compound & symmetry & functional & states at the Fermi level [per eV per atom] \\
\hline
tetragonal Ga$_3$ZnIr$_4$Y$_2$ & P-4m2 & r2SCAN meta-GGA & 0.40 \\
orthorhombic Ru$_2$YGe$_3$ & Cmcm & r2SCAN meta-GGA & 0.34 \\